Simulation summary

Formula	Symmetry	System	Functional	Remark	Result
Fe-Co-Ga compound FeCo₅Ga₄	P4/mmm, no. 123	-0.8% (100) biaxial strain	PBEsol	-	density of states within about 0.2 eV of the Fermi level 0.560 states/eV per atom; spin polarisation near the Fermi level 13.13 %; largest spin moment on one atom 2.770 μB; energy relative to the unstrained cell 1.032 meV/atom; mean in-plane stress, positive in tension -1.426 GPa
nickel magnesium antimonide (Ni₄MgSb)	C2/m, no. 12	-	HSE06	-	density of states within about 0.2 eV of the Fermi level 0.409 states/eV per atom
Ta-Ir-Cu compound TaIrCu	Cmcm, no. 63	-	r²SCAN+D3(BJ)-ATM	-	density of states within about 0.2 eV of the Fermi level 0.352 states/eV per atom
Nb-W-Rh-Cu compound NbWRhCu	Pmm2, no. 25	-	r2SCAN	-	density of states within about 0.2 eV of the Fermi level 0.611 states/eV per atom; mean Fermi velocity 4.427 10⁵ m/s; Drude plasma energy (mean over directions) 5.200 eV; resistivity times mean free path, ρλ (mean over directions) 9.657 10⁻¹⁶ Ω m²
Zr-Pt-Pd-In compound ZrPtPdIn	F4̄3m, no. 216	-	r²SCAN+SOC	-	density of states within about 0.2 eV of the Fermi level 0.588 states/eV per atom; mean Fermi velocity 4.504 10⁵ m/s
copper silicide (Cu₃Si)	Cmmm, no. 65	-	WC	-	density of states within about 0.2 eV of the Fermi level 0.269 states/eV per atom; mean Fermi velocity 9.266 10⁵ m/s
ruthenium antimonide (Ru₂Sb₃)	R3̄c, no. 167	-	v2-sregTM	-	density of states within about 0.2 eV of the Fermi level 0.636 states/eV per atom
Sr-Hf-Pd-Al compound SrHfPd₂Al	I4̄m2, no. 119	-	PBEsol	-	density of states within about 0.2 eV of the Fermi level 0.925 states/eV per atom; Drude plasma energy (mean over directions) 3.651 eV; Drude plasma energy (in the basal plane) 3.932 eV; Drude plasma energy (along c) 3.011 eV; resistivity times mean free path, ρλ (mean over directions) 13.33 10⁻¹⁶ Ω m²; resistivity times mean free path, ρλ (in the basal plane) 12.08 10⁻¹⁶ Ω m²
Hf₂Si₂CGe₃	Cmm2, no. 35	-	SOGGA	-	density of states within about 0.2 eV of the Fermi level 0.384 states/eV per atom
Rh-Co-Al compound Rh₂CoAl₃	P4/mmm, no. 123	-	HSE06	-	density of states within about 0.2 eV of the Fermi level 0.212 states/eV per atom; spin polarisation near the Fermi level 38.69 %; largest spin moment on one atom 1.254 μB
strontium manganese carbide (SrMn₂C₂)	I4/mmm, no. 139	-	r²SCAN+SOC	-	density of states within about 0.2 eV of the Fermi level 0.351 states/eV per atom; largest spin moment on one atom 2.149 μB; largest orbital moment on one atom, in size 0.018 μB
Sr-Al-Zn-Ga compound SrAlZn₂Ga	Imm2, no. 44	-	HISS	-	density of states within about 0.2 eV of the Fermi level 0.288 states/eV per atom
barium yttrium zirconium oxide (Ba₂YZrO₆)	C2/m, no. 12	(001) plane strained biaxially by +2.4%, remaining dimensions unchanged	r2SCAN	-	density of states within about 0.2 eV of the Fermi level 0.948 states/eV per atom; energy relative to the unstrained cell 14.46 meV/atom; mean in-plane stress, positive in tension 5.901 GPa
Sr-Cu-Ag-Zn compound Sr₄CuAg₃Zn₂	Cm, no. 8	(001) plane strained biaxially by +2%, remaining dimensions unchanged	r²SCAN+D3(BJ)	-	density of states within about 0.2 eV of the Fermi level 0.482 states/eV per atom
Sc₃Sb₂S	P3̄m1, no. 164	-	v2-sregTM	-	density of states within about 0.2 eV of the Fermi level 0.347 states/eV per atom
WVGe₂Si₂	Cm, no. 8	-	SCAN	-	density of states within about 0.2 eV of the Fermi level 0.339 states/eV per atom
SrCaLa4In2N2	I4/mmm	+1.2% uniaxial strain along [110]	PBEsol	doubtful: the average over energy may be far from the value at the Fermi level itself, and can even change the other way	density of states within about 0.2 eV of the Fermi level 0.548 states/eV per atom
sodium indium arsenide (NaInAs)	C2/m, no. 12	-	LDA	-	density of states within about 0.2 eV of the Fermi level 0.103 states/eV per atom
barium cobalt osmium oxide (Ba₂CoOsO₆)	I4/mmm, no. 139	same cell size and shape as Sr₂CoOsO₆	PBEsol	-	density of states within about 0.2 eV of the Fermi level 0.772 states/eV per atom; spin polarisation near the Fermi level 23.78 %; shear modulus (Hill average) 82.39 GPa; Young's modulus (Hill average) 218.5 GPa; largest spin moment on one atom 2.521 μB; Poisson's ratio (Hill average) 0.326
hexagonal Ni₃Sn	-	(101̄0) plane strained biaxially by +1.6%, remaining dimensions unchanged	r²SCAN+rVV10	-	density of states within about 0.2 eV of the Fermi level 0.604 states/eV per atom; energy relative to the unstrained cell 8.478 meV/atom; mean in-plane stress, positive in tension 6.603 GPa
Ir2Co5	R-3m	+1.5% biaxial strain in the (0001) plane	r2SCAN	-	density of states within about 0.2 eV of the Fermi level 0.958 states/eV per atom; spin polarisation near the Fermi level -66.77 %; largest spin moment on one atom 1.990 μB
magnesium copper nitride (Mg₃CuN)	Pm3̄m, no. 221	-	WC	-	density of states within about 0.2 eV of the Fermi level 0.286 states/eV per atom
Ca-V-In compound CaV₂In₄	I4/mmm, no. 139	-	r²SCAN+rVV10	not the ground state	density of states within about 0.2 eV of the Fermi level 0.648 states/eV per atom; spin polarisation near the Fermi level -7.60 %; largest spin moment on one atom 2.292 μB
HfZr2Ru3	P4/mmm	-3% uniaxial strain along [001]	r2SCAN	-	density of states within about 0.2 eV of the Fermi level 0.262 states/eV per atom; energy relative to the unstrained cell 17.33 meV/atom; uniaxial stress, positive in tension -10.71 GPa